Within r2SCAN+SOC, Cs4VS4 [P4_2/nmc] is found to have an orbital moment of V for c-axis magnetisation of -0.005 μB and an orbital magnetic moment of vanadium with spins along the a axis of -0.023 μB.

CuTaO3F [P-1] (absolute temperature 600 K) was studied in r²SCAN, where its κL ∥ a (within one 100 nm grain) equals 3.9 W/m·K, its intragrain lattice thermal conductivity along b for a grain size of 100 nm equals 2.4 W/m·K and its c-axis κph within one 100 nm crystallite equals 3.3 W/m·K.

Y5Mg2Ni2 [Cmce] was studied in r²SCAN, where its unsigned quadrupole coupling constant (QCC) of Ni equals 8.86 MHz and its highest ν_NQR(Ni) equals 4.53 MHz.

Sr2OPo [P4/nmm] ([001], [110] shear strain component = +1.5%) was studied in GGA-PBEsol, where its wavenumber of the lowest-lying optical phonon at the Brillouin zone centre (negative if imaginary) equals 38.95 cm⁻¹, its average high-frequency dielectric constant equals 6.082 and its mean long-wavelength refractive index equals 2.466.

BaCdPH [R-3m] was studied in r²SCAN, where its unsigned quadrupole coupling constant (QCC) of H equals 0.018 MHz and its highest ν_NQR(H) equals 0.013 MHz.

The (11-21) facet of Zr6N [P-31m] was studied in r2SCAN+rVV10, where its vacuum work function equals 3.9 eV.

C18H11F [P2_1] was studied in HSE, where its theoretical band gap equals 2.3 eV.

RaBa3SrO(O2)4 [I4mm] was studied in HSE, where its theoretical minimum direct band gap equals 3.37 eV.

Within r2SCAN+rVV10, a neutral Te monovacancy (VTe) in MgZnTeSe [R3m] (Te-rich conditions) is found to have a ΔEf of 3.6 eV.

Na2CuP2O7 [P21/c] was studied in r²SCAN, where its density of states effective mass for electrons equals 8.2 m_e, its effective density of states in the conduction band at 300 K equals 5.9e+20 cm^-3, its energy separation to the next conduction band of the same spin equals 0.00 eV, its energy of the opposite-spin conduction band minimum above the CBM equals 3.09 eV, its hole effective mass equals 43 m_e and its DOS effective mass m*_DOS (holes) equals 15 m_e.

CuMg2GaS4 [I-42m] was studied in r²SCAN, where its formation energy equals -1.2 eV atom⁻¹.

Within r2SCAN+rVV10, Cs8Ir3O8 [C2/m] is found to have a magnetization of 0.023 T and a spin polarization at the Fermi level of 100 %.

Within HSE, C9H14ClNO4 [P-1] is found to have a theoretical minimum direct band gap of 5.54 eV and a theoretical Eg (with SOC) of 5.44 eV.

Within r2SCAN with hybrid band edges, GaN with an a-Ta0.6B0.4O2.1 overlayer (remark: a learned potential made the glass) is found to have a valence band discontinuity (hole barrier) of 1.626 eV.

Pb6CdSe7 [I4/mmm] was studied in PET-OMat-S (machine-learned potential) (remark: without LO-TO splitting), where its maximum zone-center phonon frequency (no LO-TO splitting) equals 165 cm⁻¹.

Within MACE-MPA-0 (machine-learned potential), the (11-20) facet of UBi2O6 [P-3m1] (slab thickness = 5.8 Å) is found to have a specific surface energy of 0.4 J/m^2.

Within r2SCAN+rVV10, SiTeSe [C2/m] is found to have a formation energy of -0.3 eV atom⁻¹.

Within r²SCAN, LiHF2 [R-3m] is found to have a F_vib(50 K) of 103 meV atom⁻¹, a F_vib(100 K) of 102 meV atom⁻¹, a F_vib(200 K) of 95 meV atom⁻¹, a F_vib(298 K) of 81 meV atom⁻¹, a F_vib(600 K) of 7 meV atom⁻¹ and a F_vib(1000 K) of -139 meV atom⁻¹.

Within r²SCAN, Zr2Ti2GeSi [P4mm] is found to have a magnetic moment of 0.3 μB per atom.

a film of cubic Fe(111) on trigonal La2O3(0001) was studied in r2SCAN+rVV10, where its shortest nearest-neighbour distance across the interface equals 1.91 Å and its interfacial dipole energy equals 1.20 eV.

A Ni-on-Y substitution (NiY) in LaY7O12 [C2/c] (Wyckoff site 8f, x = 0.22, y = 0.25, z = 0.72, optimal growth conditions for forming this defect) was studied in r2SCAN with HSE06 band edges (remark: further charges may be stable), where its midgap formation energy equals 1.75 eV.

Within r2SCAN+rVV10, MoTeS [R3m] (remark: without LO-TO splitting) is found to have a maximum zone-center phonon frequency (no LO-TO splitting) of 415 cm⁻¹.

NaLaZr2O6 [Imm2] was studied in r2SCAN shifted to the HSE06 gap, where its n(0) equals 2.02, its ion-clamped dielectric constant equals 4.07, its RI at 589 nm equals 2.06, its double refraction at long wavelengths equals 0.024, its refractive-index anisotropy at 589 nm equals 0.025 and its Abbe number equals 35.

ordered Ta0.5Nb1.5Se [C2/m] was studied in r²SCAN, where its C11 equals 205 GPa, its C12 equals 80.0 GPa, its C13 equals 94.7 GPa, its C22 equals 236 GPa, its C23 equals 91.9 GPa and its C33 equals 219 GPa.